According to r²SCAN+rVV10, a LiF(100) (Fm-3m)/AlGaAs<sub>2</sub>(001) (P-4m2) [zincblende (100)] stack has a work of separation of 0.347 J/m², a shortest distance across of 2.20 Å and an interface dipole of -1.58 eV.